* CuSc2Te2F4 (C2/m): PET-MAD, harmonic, at constant volume, on a structure that the potential relaxed and DFT didn't MLIP harmonic C_V(298 K) 200.7 J/(mol K)
* KPN2 (I-42d): a learned potential, harmonic, at constant volume, without any electrons' part, on a structure that the potential relaxed and DFT didn't MLIP harmonic C_V(298 K) 65.6 J/(mol K)
* BaYCuO3 (Pbcm): PET-MAD, harmonic, at constant volume, on a structure that the potential relaxed and DFT didn't MLIP harmonic C_V(298 K) 126.6 J/(mol K)
* Zr2GeN4 (Pnma): PET-MAD, harmonic, at constant volume, on a structure that the potential relaxed and DFT didn't MLIP harmonic C_V(298 K) 126.7 J/(mol K)